HSE06 hybrid DFT predicts that Ra3MnSn2O9 in P-3m1 has a sizes of the largest moments within atomic spheres (Mn) of 2.77 μB.

r2SCAN meta-GGA gives Y2Zr2O7 in #227 a mean Bader charge (Y) of 2.29 e, a mean Bader charge (Zr) of 2.68 e and a mean Bader charge (O) of -1.42 e.

r2SCAN+SOC predicts that cinnabar (HgS) has a undoped conductivity over relaxation time (900 K) of 0.00036 ×10¹⁸ per Ω m s.

AMSET without the carriers' screening of phonons (r2SCAN's bands fitted to HSE06's, with spin-orbit coupling) gives Ag2ZnTiTe4 in #121 (temperature: 600, bands: hse06, carriers: holes, doping: 19) a mobility of holes at 600 K by AMSET of 15 cm²/(V s), a mobility of holes at 600 K by AMSET along the second-best axis of 22 cm²/(V s), a share of polar phonons in the pure crystal's scattering of holes at 600 K of 92 %, a rate at which polar phonons scatter holes in the pure crystal at 600 K of 124.3 per ps, a mobility with 10¹⁹ holes per cm³ at 600 K by AMSET of 13 cm²/(V s) and a conductivity with 10¹⁹ holes per cm³ at 600 K by AMSET of 21 S/cm.

r2SCAN meta-GGA gives YCo4Ge6 in #121 a nearest neighbours (Co–Ge) of 2.27 Å and a nearest neighbours (Y–Co) of 2.96 Å.

DFT (PBEsol) predicts that ordered IrGa0.2Al0.8 in #123 (on the lattice of Co5GaAl4) has an elastic constant C33 of 733.3 GPa, an elastic constant C44 of 244.8 GPa, a Poisson's ratio (Hill average) of 0.324, a longitudinal speed of sound in a polycrystal of 6.864 km/s, a transverse speed of sound in a polycrystal of 3.502 km/s and an elastic Debye temperature of 520.8 K.

HSE06 hybrid DFT predicts that CuZnF6 in P-31c has a sizes of the largest moments within atomic spheres (Cu) of 1.07 μB and a sizes of the largest moments within atomic spheres (Zn) of 0.14 μB.

r2SCAN shifted to the HSE06 gap predicts that PmCuOS in #129 has a refractive index at 589 nm (across c) of 2.67 and a refractive index at 589 nm (along c) of 2.52.

DFT (PBEsol) gives ErVO4 in I41/amd an energy of formation of -3.11 eV/atom.

r2SCAN meta-GGA predicts that SrAu3Sc4O12 in #204 has a plasma frequency of 0.95 eV, a rms Fermi velocity of 1.04 ×10⁵ m/s, a resistivity times mean free path of 60.2 ×10⁻¹⁶ Ω m² and a spin polarisation of current of -98 %.

r2SCAN shifted to the HSE06 gap+SOC gives PbUO4 in #57 a refractive index at long wavelengths of 2.25, an electronic permittivity of 5.04, a refractive index at 589 nm of 2.32, a birefringence at long wavelengths of 0.104, a birefringence at 589 nm of 0.100 and a Abbe number of 21.

r2SCAN meta-GGA predicts that ThPd2Si2 in #139 has a unscreened plasma energy of free electrons of 4.94 eV, a least unscreened plasma energy over polarisations of 4.38 eV, a lowest plasmon of 15.35 eV, a sunlight absorbed by an opaque piece of 46 %, a daylight through a 10 nm film of 27 % and a width of hyperbolic range of 0.00 eV.